First-principles data

Q: What does HSE06 hybrid DFT give for titanium incorporated on the hafnium sublattice paired with barium incorporated on the hafnium sublattice in monoclinic HfO₂ [No. 14]?
A: The binding energy (positive if they attract) (Ba_Hf(-2) + Ti_Hf(0) → Ba_Hf–Ti_Hf(-2)) is 0.79 eV and the binding energy (positive if they attract) (Ba_Hf(-2) + Ti_Hf(-1) → Ba_Hf–Ti_Hf(-3)) is 0.04 eV.